DFT results

Q: What does HSE06 give for BeRb2GeSe4 (Fddd)?
A: The calculated minimum direct band gap is 2.80 eV and the calculated Eg^SOC is 2.72 eV.

Task: estimate the PBEsol result for Zn7CdSe2Te6 (Pmm2) ((010) plane strained biaxially by -1.6%) (remark: doubtful).
Answer: static dielectric constant 11.4

Task: estimate the SCAN result for Mg2Si (Fm-3m).
Answer: zone-center TO phonon frequency 289 1/cm
When it is measured, the zone-centre TO phonon is 278 cm⁻¹ (infrared absorption maximum).

Q: What does r2SCAN+rVV10 give for Pa2Tl2Se5 (Cmce)?
A: The CBM effective mass is 4.10 mₑ.

Q: What does r2SCAN+rVV10 give for molybdenum phosphide (10-10) [P-6m2] on top of Si2CN4 (100) [Aea2] (remark: this method failed a lab check: work of separation)?
A: The work per unit area to separate the interface into two free surfaces is 1.06 J/m2.

Q: What does MACE-MPA-0 (machine-learned potential) give for AlPtSr2 (R3m) (under uniaxial strain of -1% in the [11-20] direction)?
A: The lowest optical phonon frequency at Γ (imaginary shown as negative) is 72.94 1/cm.

Q: What does r2SCAN with HSE06's shift give for glassy In16.5Sn15Zn6.9O61.6 (remark: a learned potential made the glass)?
A: The refractive index at a wavelength of 633 nm is 2.115.

Task: estimate the r2SCAN result for Ga4In3Zn2 (P-1).
Answer: 45 component of the elastic stiffness tensor in Voigt notation -0.1 GPa, 46 component of the elastic stiffness tensor in Voigt notation 0.1 GPa and 56 component of the elastic stiffness tensor in Voigt notation 7.7 GPa

Q: What does r2SCAN+rVV10 with HSE06 band edges give for zinc germanium arsenide (110) [I-42d] grown on zinc germanium phosphide (110) [I-42d] (remark: not checked against measurements)?
A: The valence band offset ΔEv (positive if lower in ZnGeP2) is 0.51 eV and the conduction band offset ΔEc (positive if lower in ZnGeP2) is -0.34 eV.

Q: What does r2SCAN give for La6Ga2N (C2/m)?
A: The interstitial electron count per f.u. is 0.32.

Q: What does HSE06 give for substitutional Na on the Zn site neighboring a vacancy on the Zn sublattice in zinc-blende ZnS (F-43m) (remark: the host may rearrange around Na_Zn–v_Zn(0); Na_Zn–v_Zn can rearrange into a lower defect)?
A: The acceptor ionization energy (0/-) is 0.43 eV and the (0/-) CTL below the CBM is 2.94 eV.

Q: What does r2SCAN give for CsP2AtO8 (C2/m)?
A: The first-neighbor distance r(P–O) is 1.48 Å, the first-neighbor distance r(At–O) is 2.12 Å and the first-neighbor distance r(Cs–O) is 3.16 Å.